DFT results

r2SCAN+U+rVV10 predicts that TiKRb2Br6 (Pmmn, #59) has a volume of 36 A^3/atom.